Within r²SCAN, tetragonal ruthenium tetraphosphide (RuP$_{4}$) in P4$_{1}$2$_{1}$2 is found to have a theoretical density of 4.82 g/cm³, a decomposition energy ΔE$_{d}$ (compound minus competing phases) of 19 meV per atom and a cohesive energy per atom of 4.48 eV per atom. In experiments on RuP4 (r (CdP4 type), P21/c), the density is 4.86 g/cm³ (298 K, X-ray density). Migration of the Cd vacancy in cadmium germanium phosphide chalcopyrite (ion charge: 2, path: the easiest) was studied in r²SCAN on a learned potential's paths, where its E$_{mig}$ equals 0.96 eV. Within r²SCAN with HSE06 band edges, a Si-on-Zr antisite defect in hexagonal K$_{2}$ZrSi$_{3}$O$_{9}$ in P6$_{3}$/m (in the growth that favours it most) is found to have a formation energy E$_{f}$ of the defect with charge +1 for a Fermi level at the top of the valence band of -0.63 eV, a formation energy E$_{f}$ of the defect with charge 0 for a Fermi level at the top of the valence band of 0.78 eV and a formation energy E$_{f}$ of the defect with charge -2 for a Fermi level at the top of the valence band of 14.60 eV. Within HSE, orthorhombic strontium indium arsenide Sr$_{3}$InAs$_{3}$ in Pnma is found to have a computed band gap of 1.15 eV.